Computed values

When Sr incorporated on the Ag sublattice (Sr_Ag) in CaAgSbTe₃ (P2₁/m) is calculated with r2SCAN+rVV10 with HSE06 band edges, the transition level above valence band (+1/-1) is 0.97 eV and the transition level below conduction band (+1/-1) is 0.24 eV.
We ran r²SCAN on Cd(OH)Cl (P6₃mc) and found that its electronic permittivity by r2SCAN is 3.38.
We ran r²SCAN on CaPd₃Rh₄O₁₂ (Im-3) and found that its interband ε2 (0.5 eV) is 26, its interband ε2 (0.75 eV) is 10, its interband ε2 (1 eV) is 4.5, its interband ε2 (1.25 eV) is 2.9, its interband ε2 (1.5 eV) is 4.4 and its interband ε2 (2 eV) is 7.6.
When Hg₂ZnO₃ (Cc) is calculated with r2SCAN+rVV10, the density is 9.78 g/cm³, the energy above competing phases is 63 meV/atom and the cohesive energy is 2.74 eV/atom.
We ran r²SCAN on Rb3AgGe4 (Pmmn) and found that its mean Bader charge (Rb) is 0.77 e, its mean Bader charge (Ag) is -0.31 e and its mean Bader charge (Ge) is -0.50 e.
We ran r2SCAN+rVV10 on melt-quenched amorphous Ge-Te-Ag (38 at.% Te and 19 at.% Ag, balance Ge) (remark: a learned potential made the glass; this method failed its lab check; its conductivities tend to be low) and found that its Allen-Feldman thermal conductivity (600 K) is 0.189 W/(m K).
We ran r2SCAN shifted to the HSE06 gap on HfTa(AsO₄)₃ (R3c) and found that its onset of direct absorption at 1 per μm is 5.89 eV, its calculated onset above band gap is 0.12 eV, its onset of direct absorption at 10 per μm is 6.12 eV, its direct absorption at 589 nm is 0.00 per μm and its efficiency of an ideal solar cell 0.5 μm thick by direct absorption is 0.0 %.
When F incorporated on the Se sublattice (F_Se) in 3R-InSe (3a position (0, 0, 0.28), optimal growth conditions for forming this defect) is calculated with r2SCAN+rVV10 with HSE06 band edges (remark: further charges may be stable), the formation energy with Fermi level in mid gap is 1.08 eV.
When Zr6In2ON (I4/mmm) is calculated with r²SCAN, the permittivity at 633 nm (ε1) is 11 and the permittivity at 633 nm (ε2) is 19.
We ran r2SCAN with HSE06 band edges on a Ti₂Pd₃ contact to diamond(111) (remark: this method failed its lab check) and found that its electron barrier is 3.85 eV and its hole barrier is 1.44 eV.
We ran GGA-PBEsol on ordered WSi₀.₅Ge₁.₅ (Amm2) and found that its lowest optical phonon at the zone centre (negative if imaginary) is 118.4 cm⁻¹, its electron-phonon coupling constant λ is 0.200 and its electrons' mean free path at 300 K is 14.62 nm.
When SrNiZn₂ (R3m) is calculated with r²SCAN (remark: metallic, and in good metals electrons carry most of the heat), the bulk over shear modulus is 2.49, the longitudinal sound speed is 4.02 km/s, the transverse sound speed is 2.06 km/s, the mean sound speed is 2.30 km/s, the Debye temperature is 249 K and the minimum lattice thermal conductivity is 0.60 W/(m K).
When C₂₂H₂₈Br₂N₄O₂PtS₂ (P-1) is calculated with r2SCAN+rVV10, the mean Bader basin volume (N) is 13.0 Å³, the mean Bader basin volume (H) is 6.1 Å³, the mean Bader basin volume (Pt) is 25.0 Å³, the mean Bader basin volume (C) is 9.4 Å³, the mean Bader basin volume (O) is 16.3 Å³ and the mean Bader basin volume (S) is 25.9 Å³.
We ran r²SCAN on Ti₂Mn₃Al (C2/m) and found that its density is 5.47 g/cm³, its cohesive energy is 3.97 eV/atom and its states at Fermi level is 0.97 per eV per atom.
We ran r²SCAN on Zr₂TiN₄ (Fd-3m) and found that its volume is 12.8 Å³/atom.
We ran r2SCAN with HSE06 band edges on a Sb vacancy (V_Sb) in K₂AgSb₃O₉ (Pn-3) and found that its transition level above valence band (+1/-1) is 0.74 eV and its transition level below conduction band (+1/-1) is 2.17 eV.
We ran r²SCAN on MnAg2AuS4 (I-42m) and found that its lowest optical phonon at the zone centre (negative if imaginary) is -44.24 cm⁻¹.
We ran GGA-PBEsol on Na₂LaScSeS₃ (Pm) (remark: doubtful) and found that its mean electron mass is 0.66 m_e.
We ran PET-MAD-S 1.6+D3(BJ) (machine-learned potential) on NaIF2 (P63/mmc) (remark: doubtful: the cell is unstable against strain in DFT) and found that its elastic constant C11 is 40.51 GPa, its elastic constant C12 is 14.39 GPa, its elastic constant C13 is 19.69 GPa, its elastic constant C33 is 73.44 GPa and its elastic constant C44 is -15.31 GPa.
When Ba₃P₂ (P-3m1) is calculated with r2SCAN+rVV10 shifted to the HSE06 gap, the refractive index at 589 nm (across c) is 3.26 and the refractive index at 589 nm (along c) is 2.90.
We ran B3LYP on NaSr₂RuO₆ (P2₁/c) (remark: doubtful) and found that its calculated widest gap near the Fermi level is 1.421 eV.
When HoTl (Pm-3m) is calculated with r²SCAN, the states at Fermi level with spin-orbit coupling is 0.69 per eV per atom.
We ran r2SCAN+rVV10 on AgTe (C2/m) and found that its states at the Fermi level per eV per atom of its element (Ag 4d) is 0.058, its states at the Fermi level per eV per atom of its element (Te 5s) is 0.015 and its states at the Fermi level per eV per atom of its element (Te 5p) is 0.45.
We ran r2SCAN+U on SrVO(PO₄) (C2/c) and found that its mean on site force constant (Sr) is 129 N/m, its mean on site force constant (V) is 302 N/m, its mean on site force constant (P) is 969 N/m and its mean on site force constant (O) is 295 N/m.
When ordered Mg₂.₅Zn₀.₅N₂ (Pmmn) is calculated with r2SCAN shifted to the HSE06 gap, the calculated onset above band gap is 0.20 eV, the onset of direct absorption at 10 per μm is 3.38 eV, the direct absorption at 589 nm is 0.00 per μm and the efficiency of an ideal solar cell 0.5 μm thick by direct absorption is 16.0 %.
We ran r2SCAN+U on La₄CoO₈ (Cmmm) and found that its field gradient Vzz (Co) is -4.65 ×10²¹ V/m², its field gradient's asymmetry (Co) is 0.14, its quadrupole coupling size (Co) is 47.3 MHz and its highest NQR line (Co) is 10.1 MHz.
When Cmcm ZrSi2(010) on P63mc CdSe(11-20) is calculated with r2SCAN+rVV10, the shortest distance across is 2.80 Å.
When CaIn₂F₈ (C2/m) (at a temperature of 300 K) is calculated with r²SCAN, the lattice thermal conductivity (a) is 2.7 W/(m K), the lattice thermal conductivity (b) is 2.5 W/(m K) and the lattice thermal conductivity (c) is 1.9 W/(m K).
We ran r²SCAN on Zr2ON2 (P1) and found that its nearest neighbours (Zr–N) is 2.07 Å and its nearest neighbours (Zr–O) is 2.10 Å.
We ran r2SCAN+SOC on MnRuPdGa (F-43m) and found that its orbital moments (spins along [1 −1 1], Pd) is 0.003 μB, its orbital moments (spins along [110], Ru) is 0.014 μB and its orbital moments (spins along [110], Pd) is 0.005 μB.
We ran r2SCAN+rVV10 on melt-quenched amorphous titanium silicon lanthanum oxide (Si/(Ti+Si+La) = 0.3, La/(Ti+Si+La) = 0.18) (remark: a learned potential made the glass) and found that its harmonic heat capacity (100 K) is 0.224 J/(g K), its harmonic heat capacity (150 K) is 0.344 J/(g K), its harmonic heat capacity (200 K) is 0.440 J/(g K), its harmonic heat capacity (250 K) is 0.514 J/(g K), its harmonic heat capacity (300 K) is 0.572 J/(g K) and its harmonic heat capacity (400 K) is 0.651 J/(g K).
We ran HSE on the vacancy-La pair (V_Ca–La_Ca) in alpha-CaF₂ (remark: the host may rearrange around La_Ca–v_Ca(+2); a lower state of La_Ca–v_Ca(+2) may be missing; the host may rearrange around La_Ca–v_Ca(+1)) and found that its transition level above valence band (+2/+1) is 0.65 eV and its transition level below conduction band (+2/+1) is 8.81 eV.